DFT results

formula & space group & functional & remark & result \\
\hline
CoPt$_3$ & I4/mmm & r2SCAN meta-GGA & - & cell volume V (Z = 2) 115.7 Å³; volume per atom 14.46 Å³ \\
B$_5$PAs$_2$Sb$_2$ & I$\bar{4}$m2 & SCAN+rVV10 & - & cell volume 296.9 Å³; number of atoms in the cell 20 \\
W5AuBi & P-4m2 & r2SCAN meta-GGA & - & unit cell volume (Z = 6) 783.3 Å³ \\
molybdenum monophosphide & I4$_1$md & r2SCAN+SOC & - & cell volume V (Z = 4) 115.6 Å³ \\
C$_2$H$_8$AtN & C2/m & PET-MAD-S 1.6+D3(BJ) (machine-learned potential) & doubtful: it relaxed to a cell whose proportions differ from the given one's by over 8% & unit cell volume 564.1 Å³; number of atoms in the cell 48; volume per atom 11.75 Å³ \\
ZrTi$_3$N$_3$ & R3m & r2SCAN meta-GGA & - & cell volume (hexagonal axes, Z = 3) 242.6 Å³; volume per atom 11.55 Å³ \\
W3Pt & Pm-3m & DFT (PBE) & - & cell volume 63.48 Å³; number of atoms in the cell 4 \\
Ti$_2$WNi & Fm$\bar{3}$m & MACE-MPA-0 (machine-learned potential) & - & cell volume V (Z = 4) 235.1 Å³ \\
BaSrMg$_2$In$_6$ & C222 & PET-OMat-S (machine-learned potential) & - & unit cell volume 592.7 Å³; number of atoms in the cell 20 \\
Na$_2$AgCl$_3$ & Fmmm & MACE-MPA-0 (machine-learned potential) & - & unit cell volume 547.8 Å³; number of formula units Z 4; volume per atom 22.82 Å³ \\
Rb$_2$IBr & R$\bar{3}$m & r2SCAN+rVV10 & - & volume of the unit cell (hexagonal axes) 530.4 Å³; number of formula units Z 3 \\
pentaniobium trisilicide & I4/mcm & r2SCAN meta-GGA & - & unit cell volume (32 atoms) 511.4 Å³; volume per atom 15.98 Å³ \\
Zr$_5$Pb$_3$ & P6$_3$/mcm & DFT (PBEsol) & - & unit-cell volume 366.7 Å³; number of formula units Z 2 \\
TaNb & Cmmm & r2SCAN meta-GGA & - & unit cell volume (4 atoms) 72.16 Å³ \\
PdTe2 & P-3m1 & r2SCAN+SOC & - & volume of the conventional unit cell (3 atoms) 75.82 Å³ \\
AuAg$_2$Sn & I$\bar{4}$m2 & PET-OMat-S (machine-learned potential) & - & unit-cell volume 156.3 Å³; number of formula units Z 2; volume per atom 19.54 Å³ \\